FePt2Ga in P4/mmm by LDA (remark: doubtful) → magneto-crystalline anisotropy energy per atom (positive values indicate an easy axis) 0.533 meV/atom, MAE density (easy axis if positive) 6.274 MJ/m³
KMnAlO4 in P2/m by r2SCAN+U → mean atoms-in-molecules (AIM) basin volume for K 18.3 Å^3, mean atoms-in-molecules (AIM) basin volume for Mn 6.7 Å^3, mean atoms-in-molecules (AIM) basin volume for Al 3.2 Å^3, mean atoms-in-molecules (AIM) basin volume for O 14.0 Å^3
Rb5Hf2F13 in C2/m by r2SCAN → density-of-states mass of conduction electrons 0.59 m_0, effective density of states in the conduction band at 300 K 1.1e+19 per cm³, gap to the next-higher conduction band 0.72 eV, hole DOS effective mass 25 m_0, valence band effective density of states Nv at 300 K 3.2e+21 per cm³, energy separation between the two highest valence bands 0.00 eV
TbCo2B2 in I4/mmm, (001) face, outermost layer half a layer of Tb, subsurface B by r2SCAN → work function 1.99 eV
Sr2CoF6 in P21/c by r2SCAN+U and HSE06 → electronic contribution to the dielectric constant 2.18, ionic part of the relative permittivity 4.77, refr. index 1.48, linear birefringence 0.027, sub-gap reflectivity R 0.037, electronic dipole polarizability 8.92 Å³ per formula unit
ordered NiSe0.5S0.5 in P3m1 by r2SCAN → atomic volume 17.2 Å³/atom
Hf5Pb3B in P6_3/mcm, (10-10) face by RPBE (remark: on (10−10), next to Hf) → RPBE energy barrier for H2O dissociation from the molecularly adsorbed state 0.55 eV, H2O dissociation TS energy (RPBE) -0.011 eV
BaSnO3/Ba0.5Ca0.5ZrO3 on Ba0.5Ca0.5ZrO3(001) by a dielectric-dependent hybrid+SOC → ΔEv (first layer relative to the second layer) -0.108 eV, calculated band gap Eg of the first layer 3.156 eV, calculated band gap Eg of the second layer 5.555 eV